Calculations on ZrMn2Pt9 (P4/mmm) with r²SCAN yield an average Bader volume of Zr of 11.2 Å3, an average Bader volume of Mn of 9.7 Å3 and an average Bader volume of Pt of 17.1 Å3.

With r²SCAN, we obtain for La2Mg4NiIr (Amm2) an E_form of -0.35 eV per atom.

With r²SCAN, we obtain for Ba1 In2 Sn2 (I4/mmm, No. 139) a spectral width of the indefinite-permittivity range of 0.00 eV and an average interband ε₂ between 800 and 2500 nm of 41.

Calculations on Co3 Mn3 O16 Sb2 (P1, No. 1) with r2SCAN+U yield a number of 3d electrons per cobalt atom in filled states of 7.1, a Co 3d-band center vs. VBM (occupied states) of -2.52 eV, a number of 3d electrons per manganese atom in filled states of 4.8, a Mn 3d-band center vs. VBM (occupied states) of -3.97 eV, a number of 5s electrons per antimony atom in filled states of 0.7 and a Sb 5s-band center vs. VBM (occupied states) of -8.31 eV.

With r²SCAN, we obtain for Be1 Hg1 S4 Zn2 (R3m, No. 160) (-1.5% uniaxial strain along [1-100]) (remark: without LO-TO splitting) a highest optical phonon frequency at Γ of 598 cm⁻¹.

Calculations on Ge1 Mg1 Ru1 (P4/nmm, No. 129) with r²SCAN yield a shear modulus G of 53.6 GPa, a Young modulus of 137 GPa, a negative ratio of transverse to axial strain of 0.28, a crystal density of 6.36 g/cm3, a bulk modulus of elasticity of 105 GPa and an elastic anisotropy index Aᵁ of 0.27.

Calculations on the (100) surface of LaRu2GeN (Cmcm) (5.9 Å film) with r²SCAN yield a calculated electronic band gap of 0.00 eV.

With r2SCAN with HSE06 band edges, we obtain for a H interstitial (H_{i}) in Sr-hardystonite (strontium zinc silicate) a (1+/1−) transition level above the valence band of 3.80 eV and a (1+/1−) transition level below the conduction band of 2.02 eV.

With r²SCAN, we obtain for Np1 O6 Rb2 Y2 (C2/m, No. 12) a nearest-neighbour bond length d(Np–O) of 2.23 Å, a nearest-neighbour bond length d(Y–O) of 2.27 Å and a nearest-neighbour bond length d(Rb–O) of 2.98 Å.

With r2SCAN with HSE06 band edges, we obtain for Fe replacing Ta (Fe_{Ta}) in anosovite-type tantalum(V) nitride (site 8f at 0 0.13 0.56) (remark: further charges may be stable) an unpaired-spin count for q = +2 of 3, an unpaired-spin count for q = -1 of 4, an unpaired-spin count for q = -2 of 5 and an unpaired-spin count for q = -3 of 4.

Calculations on Sr3SiO5 (tristrontium silicate) (P4/ncc, No. 130) with r²SCAN yield a mean CLTE (100 K) of 6.2 ppm/°C, a mean CLTE (200 K) of 8.7 ppm/°C, a mean CLTE (300 K) of 9.8 ppm/°C, a mean CLTE (400 K) of 10.4 ppm/°C, a mean CLTE (500 K) of 10.7 ppm/°C and a mean CLTE (700 K) of 11.1 ppm/°C.

Calculations on Ge1 Se1 Te1 (Immm, No. 71) with r2SCAN+rVV10 yield an E_form of -0.11 eV per atom.

With HSE, we obtain for a F–vacancy defect pair (F_{O}–V_{O}) in alpha-tin monoxide (P4/nmm, No. 129) a pair binding energy (positive means attraction) for F_{O}¹⁺ + V_{O}²⁺ -> (F_{O}-V_{O})³⁺ of -0.17 eV and a pair binding energy (positive means attraction) for F_{O}¹⁺ + V_{O}⁰ -> (F_{O}-V_{O})¹⁺ of -0.01 eV.

With r2SCAN+rVV10, we obtain for C10H24CuN4O14 (P-1, No. 2) a mean Bader charge on nitrogen atoms of -1.24 e, a mean Bader charge on hydrogen atoms of 0.40 e, a mean Bader charge on copper atoms of 1.28 e, a mean Bader charge on carbon atoms of 1.15 e and a mean Bader charge on oxygen atoms of -1.24 e.

With r²SCAN, we obtain for Mo2CrMn3 (R-3m) (+1% biaxial strain in the (0001) plane) a lowest zone-center optical phonon frequency (negative if imaginary) of 130.7 cm⁻¹.

Calculations on C13H19Cl2NO (P-1) with r2SCAN+rVV10 shifted to the HSE06 gap yield a principal refractive index at 589 nm (36° from b) of 1.57, a refractive index at 589 nm for light polarized at 41° to a of 1.78 and a n(589 nm) at 54° from c of 1.83.

Calculations on Ca4 Ni1 (Ibam, No. 72) with r²SCAN yield a plasma frequency of 2.83 eV, a root-mean-square Fermi velocity of 3.78 ×10⁵ m/s, an interconnect figure of merit ρλ of 24.9 ×10⁻¹⁶ Ω m², a smallest intraband plasma frequency of 2.69 eV, a highest plasma frequency ωp in any direction of 3.06 eV and a resistivity × MFP along the best axis of 22.1 ×10⁻¹⁶ Ω m².

Calculations on Br8 Na2 Os1 Tl1 (P2/m, No. 10) with r2SCAN+rVV10 yield an electron band mass of 0.79 m_e.

With r²SCAN, we obtain for Ta3Sb(PO4)6 (R3) a mean Bader charge on tantalum atoms of 3.17 e, a mean Bader charge on antimony atoms of 2.27 e, a mean Bader charge on phosphorus atoms of 3.91 e and a mean Bader charge on oxygen atoms of -1.47 e.

Calculations on Ge3H (R-3m) with r2SCAN+rVV10 yield a volume per atom of 19.4 Å^3/atom.

With DD-RSH-CAM, we obtain for C replacing O (C_{O}) in alpha-magnesium sulfate (site 8f at 0 0.25 0.06) a (2+/1+) double donor level above the valence band of 4.38 eV, a (2+/1+) double donor level below the conduction band of 6.32 eV, a (1+/0) donor level above the valence band of 4.98 eV, a (1+/0) donor level below the conduction band of 5.72 eV, a (0/1−) acceptor level above the valence band of 6.49 eV and a (0/1−) acceptor level below the conduction band of 4.22 eV.

Calculations on the (110) surface of BaSr3Ti4O12 (Im-3m) with r2SCAN+rVV10 (remark: about 0.4 eV less on a face of like energy; a learned potential puts a cut that couldn't be used 0.15 J/m² lower) yield a surface electron affinity χ from a semilocal functional of 4.11 eV and a surface IE (semilocal DFT) of 6.37 eV.

With r²SCAN, we obtain for Hf1 In2 O8 Te1 (Cmmm, No. 65) a static k value of 19.5.

With DD-RSH-CAM, we obtain for a H interstitial (H_{i}) in P1 S1 Se3 Y1 (P-1, No. 2) a (1+/1−) transition level above the valence band of 1.90 eV and a (1+/1−) transition level below the conduction band of 0.69 eV.

Calculations on In5 Ir1 Y3 (P-62m, No. 189) with r²SCAN yield a shear modulus G of 47.4 GPa, a Young modulus of 118 GPa, a negative ratio of transverse to axial strain of 0.25, a crystal density of 7.93 g/cm3, a bulk modulus of elasticity of 77.5 GPa and an elastic anisotropy index Aᵁ of 0.21.

With r²SCAN, we obtain for Al1 La2 Na1 S5 (Cmc2_1, No. 36) an energy above the ground-state hull of 32 meV atom⁻¹, an E_coh per atom of 5.04 eV per atom and a crystal density of 3.99 g/cm3.

With r2SCAN + spin-orbit coupling, we obtain for holes in Al2 S1 Se3 Zn1 (P1, No. 1) a S (900 K, doping 1e+18 cm⁻³) of 795 uV/K, a S (900 K, doping 1e+19 cm⁻³) of 596 uV/K, a S (900 K, doping 1e+20 cm⁻³) of 398 uV/K and a S (900 K, doping 1e+21 cm⁻³) of 204 uV/K.

With r2SCAN shifted to the HSE06 gap, we obtain for MgSn2F6 (P21/c) a static index of refraction (electronic only) of 1.59, an optical dielectric constant of 2.54, a refractive index at 589 nm of 1.62, a Δn(λ → ∞) of 0.020, a birefringence at 589 nm of 0.024 and a reciprocal dispersive power of 27.

Calculations on Cu3 In2 Ni3 (Pmmm, No. 47) with r²SCAN yield an indium electric field gradient (Vzz) of 2.18 ×10²¹ V/m², a ηQ(In) of 0.51, a magnitude of CQ(In) of 40.6 MHz and a highest nuclear quadrupole resonance frequency of indium of 6.63 MHz.

Calculations on Y replacing Mg (Y_{Mg}) in antifluorite magnesium germanide (1 in 32) with optPBE-vdW yield a substitution energy of -0.20 eV.

With r²SCAN, we obtain for a C–Ti defect pair (C_{O}–Ti_{Zr}) in baddeleyite (zirconia) (remark: some electrons of C_O–Ti_Zr(-3) may be the host's own) a pair binding energy (positive means attraction) for C_{O}²⁻ + Ti_{Zr}¹⁻ -> (C_{O}-Ti_{Zr})³⁻ of -0.43 eV.

With r²SCAN, we obtain for Ca5 S4 Se1 (C2/m, No. 12) a C11 of 107 GPa, a C12 of 39.0 GPa, a C13 of 31.8 GPa, a C22 of 112 GPa, a C23 of 26.7 GPa and a C33 of 119 GPa.